compound & space group & system & method & remark & E_form [eV per atom] & experiment \\
\hline
Pd2AuGaO5 & Pm & - & r2SCAN & - & -0.84 & - \\
Sn3Rh4Sc & I4/mmm & - & r2SCAN & - & -0.62 & - \\
C10H8CuN2O6PV & P-1 & - & r2SCAN+rVV10 & - & -0.66 & - \\
MoAl2Sr3O9 & P-3m1 & - & r2SCAN & - & -3.07 & - \\
ordered Fe2CoSi0.25Ge0.75 & P-43m & - & SevenNet-l3i5 (machine-learned potential) & - & -0.24 & - \\
Pd2PtSc & P4/mmm & - & RPA@PBEsol & doubtful: it includes the strain energy of another functional's geometry & -0.96 & - \\
CsAsF4 & P21 & - & PBE0 & - & -2.50 & - \\
Co6Ru2FeLa3 & C2/m & - & PBEsol & doubtful: it relaxed to a cell whose proportions differ from the given one's by over 8% & 0.01 & - \\
ZnSrSbH & R-3m & - & r2SCAN & - & -0.59 & - \\
CrNiTlS3 & P21/m & - & r2SCAN & - & -0.68 & - \\
CaNa5H7 & Cmcm & - & r2SCAN & - & -0.35 & - \\
Al3Co2 & P-3m1 & - & RPA@PBEsol & doubtful: it includes the strain energy of another functional's geometry & -0.35 & - \\
ordered Ta1.5Nb0.5WCu & Pmm2 & - & vdW-DF-cx & doubtful: it includes the strain energy of another functional's geometry & 0.05 & - \\
wurtzite BeS & P63mc & - & HSE06 & doubtful: it includes the strain energy of another functional's geometry & -1.17 & BeS (sphalerite, F-43m): formation enthalpy = -56.1 kcal/mol (powder) \\
Rb2PaPu2Se6 & C2/m & - & r2SCAN+rVV10 & - & -1.77 & - \\
ScTe2 & P-3m1 & - & rVV10 & - & -0.87 & - \\
GaMnCr2N & Pmm2 & - & r2SCAN & - & -0.37 & - \\
Ba9As6O25 & P1 & - & r2SCAN+rVV10 & - & -2.49 & - \\
Zr3Ti4As4 & Immm & - & PBEsol & - & -0.98 & - \\
GaZnPt & P-62m & - & LAK & doubtful: it includes the strain energy of another functional's geometry & -0.50 & - \\
ZrSiS0.75Se0.25 & P4/nmm & random mixed crystal & r2SCAN & - & -1.31 & - \\
Ag3RuSc10 & P63/mmc & - & r2SCAN & - & -0.27 & - \\
W9VNb2 & Immm & - & r2SCAN+SOC & - & -0.05 & - \\
ordered PtIn0.5Ga0.5Si & P21/m & 2/2 superlattice & r2SCAN-L & doubtful: it includes the strain energy of another functional's geometry & -0.42 & - \\
ordered Hf0.5Zr0.5O2 & I41/a & - & r2SCAN & - & -3.73 & - \\
Zr2Co3Ge & P63/mmc & - & r2SCAN & - & -0.37 & - \\
VAgCs2S4 & Fddd & - & HSE06+D3 & - & -1.08 & - \\
Nb2Ti4C3P3 & C2/c & - & r2SCAN & - & -1.09 & - \\
PuMn2CsBr8 & R-3 & - & r2SCAN+U+rVV10 & - & -1.56 & - \\
AlZnV4 & P4/mmm & - & r2SCAN & - & -0.09 & - \\
La4Au2O & I4/mmm & - & MACE-MPA-0 (machine-learned potential) & - & -1.30 & - \\
PtCuSc3 & P2/m & - & SCAN & doubtful: it includes the strain energy of another functional's geometry & -0.75 & - \\